tetragonal La4Zn3Si (P4/mmm)
functional: r2SCAN
states at the Fermi level: 0.95 per eV per atom

monoclinic Sr5Pt2Zn5 (C2/m)
functional: r2SCAN
states at the Fermi level: 0.58 per eV per atom

tetragonal La2RhIrAs2O2 (P-4m2)
functional: r2SCAN
states at the Fermi level: 0.38 per eV per atom

tetragonal Hf3PdZn2 (P4mm)
functional: r2SCAN
states at the Fermi level: 0.51 per eV per atom

hexagonal La2Ga3Al3 (P-6m2)
functional: r2SCAN
states at the Fermi level: 0.31 per eV per atom

monoclinic Na2PuZrTe4 (P2/m)
functional: r²SCAN+rVV10
states at the Fermi level: 0.45 per eV per atom

orthorhombic ScHfPd2Al4 (Amm2)
functional: r2SCAN
states at the Fermi level: 0.21 per eV per atom

Rb3Ag2MgBr9 (P-3m1)
functional: r²SCAN+rVV10
states at the Fermi level: 0.20 per eV per atom

orthorhombic CaIrIn2Ga2 (Pmma)
functional: r2SCAN
states at the Fermi level: 0.20 per eV per atom

orthorhombic SnBi (Fmmm)
functional: r²SCAN+rVV10
states at the Fermi level: 0.46 per eV per atom

Ti6ZnBi (P-6m2)
functional: r2SCAN
states at the Fermi level: 0.60 per eV per atom

monoclinic Sr6Au3P (P2_1/c)
functional: r2SCAN
states at the Fermi level: 0.55 per eV per atom

rhombohedral CaNi2Sb (R-3m)
functional: r2SCAN
states at the Fermi level: 0.56 per eV per atom

trigonal MgPd6Cu2 (P-3m1)
functional: r2SCAN
states at the Fermi level: 0.79 per eV per atom

orthorhombic Ca2AlGe3 (Pnma)
functional: r2SCAN
states at the Fermi level: 0.18 per eV per atom

monoclinic SiSe (silicon monoselenide) (C2)
functional: r²SCAN+rVV10
states at the Fermi level: 0.028 per eV per atom

orthorhombic Cu3AsTe4 (Pmn2_1)
functional: r²SCAN+rVV10
states at the Fermi level: 0.39 per eV per atom

NiPt5Se12 (C2/m)
functional: r²SCAN+rVV10
states at the Fermi level: 0.11 per eV per atom

K6TaAs4 (P63mc)
functional: r²SCAN+rVV10
states at the Fermi level: 0.86 per eV per atom

cubic LaMgAgZn (F-43m)
functional: r2SCAN
states at the Fermi level: 0.48 per eV per atom

hexagonal Y3HfBi5 (P6_3/mcm)
functional: r²SCAN+rVV10
states at the Fermi level: 0.38 per eV per atom

Ba2CuIn3 (Cm)
functional: r2SCAN
states at the Fermi level: 0.69 per eV per atom

CuAgAl2 (P4/mmm)
functional: r2SCAN
states at the Fermi level: 0.33 per eV per atom

orthorhombic HfTiAs2Te2 (Imm2)
functional: r2SCAN
states at the Fermi level: 0.12 per eV per atom

tetragonal Ni6Ga2N (P4/mmm)
functional: r2SCAN
states at the Fermi level: 0.75 per eV per atom

tetragonal MgZr2Sn (P4/mmm)
functional: r2SCAN
states at the Fermi level: 0.81 per eV per atom

monoclinic AgTa4Se6S2 (C2/m)
functional: r²SCAN+rVV10
states at the Fermi level: 0.34 per eV per atom

orthorhombic La2Ru3Ge5 (Ibam)
functional: r2SCAN
states at the Fermi level: 0.18 per eV per atom

Y3Mg3CuZnAl (P-6)
functional: r2SCAN
states at the Fermi level: 0.59 per eV per atom

orthorhombic Sc2HfPd3Ge3 (Amm2)
functional: r2SCAN
states at the Fermi level: 0.58 per eV per atom

tetragonal RhPd2Pt (P4/mmm)
functional: r2SCAN
states at the Fermi level: 1.10 per eV per atom

Zr2Pd5Pt (Pbam)
functional: r2SCAN
states at the Fermi level: 0.23 per eV per atom